DFT results

Q: What does r2SCAN+rVV10 give for TiCs2Br2F4 [I4/mmm, No. 139]?
A: The cell volume per atom is 24.1 Å^3/atom.

Q: What does rev-vdW-DF2 give for PbAs [P-3m1]?
A: The cell volume per atom is 30.3 Å^3/atom.